Simulation summary

1. IrPt2Ga8 in C2/m: r2SCAN bulk modulus 113 GPa
2. ZnSbS3 in C2/m: rVV10 bulk modulus 28 GPa
3. LaMgPd2Ge2 in P-3m1: r2SCAN bulk modulus 100 GPa
4. Mg$_{15}$V in P$\bar{6}$m2: r2SCAN bulk modulus 42 GPa
5. Sr$_2$Pd$_3$In in R$\bar{3}$m: r2SCAN bulk modulus 76 GPa
6. YMnC$_2$ in Cmcm: r2SCAN bulk modulus 173 GPa
7. Ba$_{35}$PtO$_{36}$ in Amm2: r2SCAN bulk modulus 72 GPa
8. GaAlN$_2$ in P3m1: r2SCAN+rVV10 bulk modulus 207 GPa
9. ZrNb$_2$P in Cmcm: r2SCAN bulk modulus 172 GPa
10. LiCrGe2O6 in P21/c: HSEsol bulk modulus 115 GPa
11. Ti$_3$Mo$_2$Ni in P4/mmm: r2SCAN bulk modulus 174 GPa
12. hexagonal neodymium nickel boride (NdNi₄B) in P6/mmm: r2SCAN bulk modulus 164 GPa
13. RbGaCl$_3$ in C2/m: PBEsol bulk modulus 8 GPa
14. Cu4Au3Al in Immm: r2SCAN bulk modulus 156 GPa
15. PbGeAs$_2$O$_8$ in C2/m, on the lattice of BaGeAs2O8: SevenNet-l3i5 (machine-learned potential) bulk modulus 51 GPa
16. CaMg2Au2 in I4/mmm: MACE-MPA-0 (machine-learned potential) bulk modulus 49 GPa
17. Ta3Mo2Rh in Cmmm: r2SCAN bulk modulus 247 GPa
18. V6(PO4)4(OH)3F in P1: r2SCAN+U bulk modulus 113 GPa
19. Ir$_2$MoGa in P4/mmm: r2SCAN bulk modulus 287 GPa
20. As$_2$Se in P$\bar{3}$m1: r2SCAN+rVV10 bulk modulus 40 GPa
21. CaMnBeP$_2$ in P2$_1$/m: r2SCAN bulk modulus 73 GPa
22. TiIn$_3$ in I4/mmm: r2SCAN bulk modulus 83 GPa
23. Ba$_2$Cd$_2$Sb$_2$O in I4/mmm: SevenNet-l3i5 (machine-learned potential) bulk modulus 36 GPa
24. InNbS$_2$ in P$\bar{6}$m2: r2SCAN bulk modulus 56 GPa